Simulation summary

Within hybrid DFT (HSE06), AgLuKFrCl6 [F-43m, no. 216] is found to have a unit-cell volume of 1220 Å³ and a number of atoms in the cell of 40.
Within r²SCAN+D4, UO3 [P63/mmc] is found to have a unit-cell volume (8 atoms) of 101.6 Å³.
Within DFT-PBEsol, LiNaSe [F-43m, no. 216] is found to have a volume of the conventional unit cell (12 atoms) of 263.6 Å³.
La2TaN3 [Immm] was studied in DFT (r2SCAN), where its unit cell volume equals 196.0 Å³ and its number of atoms in the cell equals 12.
Within MACE-MPA-0 (machine-learned potential), GaNi4Sc [Cmmm, no. 65] is found to have a cell volume of 160.3 Å³ and a number of formula units Z of 2.
GeHfO3 [R3m, no. 160] was studied in DFT (LDA), where its unit cell volume (hexagonal axes, Z = 3) equals 203.1 Å³.
LaCu6Al5 [Fddd] was studied in DFT (r2SCAN), where its volume of the conventional unit cell (96 atoms) equals 1420 Å³ and its volume per atom equals 14.79 Å³.
La23RuO48 [Pm, no. 6] was studied in DFT (r2SCAN), where its volume of the unit cell equals 1109 Å³, its number of atoms in the cell equals 72 and its volume per atom equals 15.40 Å³.
Within revPBE+D3, L12 Al3Sc [Pm-3m, no. 221] is found to have a conventional cell volume of 65.12 Å³ and a number of atoms in the cell of 4.
Within DFT (r2SCAN), BePb2SSe2 [P-3m1] is found to have a conventional cell volume of 139.6 Å³ and a number of formula units Z of 1.
SnSrI4 [C2/m, no. 12] was studied in hybrid DFT (HSE06), where its unit cell volume (Z = 2) equals 585.5 Å³.
Within AM05, Al8Pt6Si [R-3, no. 148] is found to have a volume of the unit cell (hexagonal axes) of 711.5 Å³ and a number of atoms in the cell of 45.